- In5GaP5Sb [Pmm2]: SOGGA unit-cell volume (12 atoms) 306.2 Å³
- Pd2Sb [Cmc21]: DFT-PBEsol unit-cell volume (24 atoms) 411.0 Å³